Ba2Pd4ZnGe3 in P-4m2 by r2SCAN meta-GGA → reflectivity for light of wavelength 450 nm 39 %, reflectivity for light of wavelength 550 nm 61 %, reflectivity for light of wavelength 633 nm 61 %, reflectivity for light of wavelength 650 nm 61 %
SrCaPdZn in R3m by r2SCAN+rVV10 → reflectivity for light of wavelength 450 nm 52 %, reflectivity for light of wavelength 550 nm 63 %, reflectivity for light of wavelength 633 nm 70 %, reflectivity for light of wavelength 650 nm 70 %
Zn5Ga4Al in Pmmn by r2SCAN meta-GGA → reflectivity for light of wavelength 450 nm 85 %, reflectivity for light of wavelength 550 nm 85 %, reflectivity for light of wavelength 633 nm 85 %, reflectivity for light of wavelength 650 nm 85 %
BaPdGaSn in R3m by r2SCAN meta-GGA → reflectivity for light of wavelength 450 nm 37 %, reflectivity for light of wavelength 550 nm 41 %, reflectivity for light of wavelength 633 nm 53 %, reflectivity for light of wavelength 650 nm 52 %
FeRh7 in Fm-3m by r2SCAN meta-GGA → reflectivity for light of wavelength 450 nm 76 %, reflectivity for light of wavelength 550 nm 80 %, reflectivity for light of wavelength 633 nm 80 %, reflectivity for light of wavelength 650 nm 80 %
Sr3AuIn in C2/m by r2SCAN meta-GGA → reflectivity for light of wavelength 450 nm 56 %, reflectivity for light of wavelength 550 nm 56 %, reflectivity for light of wavelength 633 nm 60 %, reflectivity for light of wavelength 650 nm 60 %
Ca2Ni4Ge3As in P4mm by r2SCAN meta-GGA → reflectivity for light of wavelength 450 nm 45 %, reflectivity for light of wavelength 550 nm 37 %, reflectivity for light of wavelength 633 nm 38 %, reflectivity for light of wavelength 650 nm 40 %
Pr6Mg23C in Fm-3m by r2SCAN meta-GGA → reflectivity for light of wavelength 450 nm 71 %, reflectivity for light of wavelength 550 nm 62 %, reflectivity for light of wavelength 633 nm 65 %, reflectivity for light of wavelength 650 nm 64 %